Simulation summary

G₀W₀@r2SCAN, with spin-orbit coupling where it matters, averaged at 300 K, over all directions gives ordered ZnSe$_{0.2}$S$_{0.8}$ (I$\bar{4}$) a mean effective mass of conduction electrons from one-shot GW of 0.188 m₀.